Calculated properties

Task: estimate the PBEsol+DMFT result for La₂Rh₄NiPtB₂ (I4/mmm).
Answer: electronic heat capacity coefficient γ 1.96 mJ/(mol K²)

Q: What does PBEsol+DMFT give for Ir₅Co (Cmmm)?
A: The electronic heat capacity coefficient γ is 16.884 mJ/(mol K²).

Q: What does PBEsol+DMFT give for NbPdSi (Pnma) (-1.2% biaxial strain in the (010) plane)?
A: The electronic heat capacity coefficient γ is 4.572 mJ/(mol K²).

Task: estimate the PBEsol+DMFT result for TaNi₇ (Fm3̄m) (same cell size and shape as CrNi₇).
Answer: electronic heat capacity coefficient γ 40.120 mJ/(mol K²)

Q: What does PBEsol+DMFT give for Fe2CrCSn (P4/mmm)?
A: The electronic heat capacity coefficient γ is 65.40 mJ/(mol K²).

Q: What does PBEsol+DMFT give for TaV₂N (C2/m)?
A: The electronic heat capacity coefficient γ is 7.076 mJ/(mol K²).

Task: estimate the PBEsol+DMFT result for VIr₃Al₂ (P4/mmm).
Answer: electronic heat capacity coefficient γ 7.056 mJ/(mol K²)

Q: What does PBEsol+DMFT give for TiTaIr2 (P4/mmm)?
A: The electronic heat capacity coefficient γ is 5.640 mJ/(mol K²).

Q: What does PBEsol+DMFT give for a HfVAu₄(101) slab (P4/mmm) (6.4 Å thick film)?
A: The electronic heat capacity coefficient γ is 13.560 mJ/(mol K²).

Task: estimate the PBEsol+DMFT result for a NiPS(010) slab (P2₁/c) (5.5 Å thick film).
Answer: electronic heat capacity coefficient γ 7.626 mJ/(mol K²)

Task: estimate the PBEsol+DMFT result for Hf₄TiW (Amm2).
Answer: electronic heat capacity coefficient γ 17.460 mJ/(mol K²)

Q: What does PBEsol+DMFT give for V (vanadium metal) (Im3̄m) (+2.25% axial strain in the [111] direction)?
A: The electronic heat capacity coefficient γ is 5.633 mJ/(mol K²).
Measurements on unstrained V (Im-3m) find a Sommerfeld coefficient of 9.1 mJ/(mol K²).

Q: What does PBEsol+DMFT give for RuAl₈ (I4/mmm)?
A: The electronic heat capacity coefficient γ is 9.801 mJ/(mol K²).

Q: What does PBEsol+DMFT give for Co₄PtCu (Pmm2)?
A: The electronic heat capacity coefficient γ is 93.78 mJ/(mol K²).

Task: estimate the PBEsol+DMFT result for Ru₂Co₅Ni₃ (P3m1).
Answer: electronic heat capacity coefficient γ 133.0 mJ/(mol K²)

Task: estimate the PBEsol+DMFT result for the (10-10) surface of Sc3Ru3Ge2Si (P-62m) (12.0 Å film).
Answer: electronic heat capacity coefficient γ 12.816 mJ/(mol K²)

Q: What does PBEsol+DMFT give for CrRu₃ (Pm3̄m)?
A: The electronic heat capacity coefficient γ is 14.060 mJ/(mol K²).

Q: What does PBEsol+DMFT give for Mn₃Co₅Pt₂ (P3m1)?
A: The electronic heat capacity coefficient γ is 92.19 mJ/(mol K²).

Q: What does PBEsol+DMFT give for NbFe₂B₄ (Immm)?
A: The electronic heat capacity coefficient γ is 31.080 mJ/(mol K²).

Task: estimate the PBEsol+DMFT result for LaRhPdSi2 (I-4m2).
Answer: electronic heat capacity coefficient γ 7.785 mJ/(mol K²)

Task: estimate the PBEsol+DMFT result for Co₅Al (P6̄2m) (+2% (0001) biaxial strain).
Answer: electronic heat capacity coefficient γ 62.64 mJ/(mol K²)

Q: What does PBEsol+DMFT give for a NbPdZn₂(110) slab (P4/mmm) (6.1 Å thick film)?
A: The electronic heat capacity coefficient γ is 7.688 mJ/(mol K²).

Task: estimate the PBEsol+DMFT result for V₂Al₃ (C2/m) (-2% axial strain in the [001] direction).
Answer: electronic heat capacity coefficient γ 5.795 mJ/(mol K²)

Task: estimate the PBEsol+DMFT result for a Co₂ZnAl₃(110) slab (P4/mmm) (8.1 Å thick film).
Answer: electronic heat capacity coefficient γ 19.320 mJ/(mol K²)

Task: estimate the PBEsol+DMFT result for Fe₄CoSe₈ (C2/m).
Answer: electronic heat capacity coefficient γ 120.05 mJ/(mol K²)

Q: What does PBEsol+DMFT give for TiCo₃Al₂ (P4/mmm)?
A: The electronic heat capacity coefficient γ is 17.532 mJ/(mol K²).

Q: What does PBEsol+DMFT give for PtIrCu₂ (Fm3̄m)?
A: The electronic heat capacity coefficient γ is 15.916 mJ/(mol K²).

Task: estimate the PBEsol+DMFT result for LaCr₂Ge₂C (P4/mmm).
Answer: electronic heat capacity coefficient γ 40.704 mJ/(mol K²)

Task: estimate the PBEsol+DMFT result for Fe₃GaGe₂ (P6/mmm).
Answer: electronic heat capacity coefficient γ 112.98 mJ/(mol K²)

Q: What does PBEsol+DMFT give for V₃W₂C₂N₃ (R3m)?
A: The electronic heat capacity coefficient γ is 21.84 mJ/(mol K²).

Task: estimate the PBEsol+DMFT result for CsCoS₂ (Immm) (-3.6% [001] uniaxial strain, lateral dimensions fixed).
Answer: electronic heat capacity coefficient γ 21.492 mJ/(mol K²)

Task: estimate the PBEsol+DMFT result for a rhombohedral nickel subselenide(0001) slab (Ni3Se2) (R32) (19.0 Å thick film).
Answer: electronic heat capacity coefficient γ 11.435 mJ/(mol K²)